{"compound": "Li2MnCrO4", "space_group": "C2/m, no. 12", "method": "DFT-r2SCAN", "unit-cell volume [Å³]": 143.0, "number of atoms in the cell": 16}
{"compound": "Bi3S5", "space_group": "C2/m, no. 12", "method": "r2SCAN+rVV10", "cell volume V [Å³]": 808.3, "number of formula units Z": 4, "volume per atom [Å³]": 25.26}
{"compound": "Sc2S2O6ClF", "space_group": "Pm, no. 6", "method": "DFT-r2SCAN", "cell volume V (Z = 1) [Å³]": 192.8}
{"compound": "D022 titanium trialuminide", "method": "MACE-MPA-0 (a learned potential that was trained on PBE), at its own relaxed structure and not DFT's", "unit cell volume (8 atoms) [Å³]": 124.6, "volume per atom [Å³]": 15.57}
{"compound": "TlScCdF6", "space_group": "P312", "method": "r2SCAN+SOC", "unit-cell volume [Å³]": 165.1, "number of formula units Z": 1}
{"compound": "ThCrS3", "space_group": "Pnma", "method": "DFT-r2SCAN", "remark": "not the ground state; doubtful", "cell volume V [Å³]": 417.5, "number of atoms in the cell": 20, "volume per atom [Å³]": 20.87}
{"compound": "C6H12N4O8Ge", "space_group": "P-1, no. 2", "method": "r2SCAN+D3(BJ)", "volume of the unit cell (Z = 2) [Å³]": 617.5, "volume per atom [Å³]": 9.960}
{"compound": "Ti2SiGe", "space_group": "Cmmm, no. 65", "method": "DFT-PBEsol", "conventional cell volume [Å³]": 118.8, "number of atoms in the cell": 8}
{"compound": "ZnC2 (zinc acetylide)", "space_group": "P-3m1, no. 164", "method": "DFT (LDA)", "unit cell volume [Å³]": 66.78, "number of formula units Z": 2}
{"compound": "ferroelectric LiTaO3", "space_group": "R3c", "method": "r2SCAN+D3(BJ)-ATM", "volume of the conventional unit cell (hexagonal axes) [Å³]": 312.7, "number of atoms in the cell": 30}
{"compound": "rhombohedral bismuth", "space_group": "R-3m, no. 166", "method": "WC", "cell volume (hexagonal axes, 6 atoms) [Å³]": 206.6}
{"compound": "orthorhombic MnCoSi", "method": "CHGNet 0.3.0 (machine-learned potential)", "unit cell volume (12 atoms) [Å³]": 142.8}
{"compound": "RuIrGa2", "space_group": "P4/mmm, no. 123", "method": "GAM", "cell volume (4 atoms) [Å³]": 55.67, "volume per atom [Å³]": 13.92}
{"compound": "perovskite KUO3", "method": "r2SCAN+U", "cell volume V [Å³]": 79.95, "number of atoms in the cell": 5}
{"compound": "CdZnGe2As4", "space_group": "I-4, no. 82", "method": "DFT-HSE06", "volume of the unit cell (16 atoms) [Å³]": 384.7}
{"compound": "beta-pyrochlore CsOs2O6", "method": "optB86b-vdW", "cell volume (72 atoms) [Å³]": 1056, "volume per atom [Å³]": 14.67}
{"compound": "Y2ZnO3S", "space_group": "P63mc", "method": "DFT-r2SCAN", "volume of the conventional unit cell (14 atoms) [Å³]": 217.4}
{"compound": "Ta2NiSi2", "space_group": "P4/mbm", "method": "DFT-PBEsol", "unit cell volume (10 atoms) [Å³]": 141.0}
{"compound": "La4O3N", "space_group": "Pm-3m, no. 221", "method": "DFT-r2SCAN", "volume of the conventional unit cell [Å³]": 139.3, "number of atoms in the cell": 8, "volume per atom [Å³]": 17.41}
{"compound": "TiMoN", "space_group": "I4_1md, no. 109", "method": "DFT (LDA)", "unit cell volume (12 atoms) [Å³]": 138.8}
{"compound": "Ti3W2V", "space_group": "P4/mmm", "method": "DFT (LDA)", "remark": "not the ground state; doubtful", "cell volume (Z = 1) [Å³]": 88.77, "volume per atom [Å³]": 14.79}
{"compound": "LiN3 (lithium azide)", "space_group": "P6/mmm, no. 191", "method": "DFT-r2SCAN", "cell volume V (Z = 2) [Å³]": 115.0}
{"compound": "LaGa2Al", "space_group": "Cmcm, no. 63", "method": "DFT-r2SCAN", "conventional cell volume (Z = 4) [Å³]": 349.8}
{"compound": "WGeSi", "space_group": "C2/m, no. 12", "method": "DFT-PBEsol", "unit-cell volume [Å³]": 340.1, "number of formula units Z": 8, "volume per atom [Å³]": 14.17}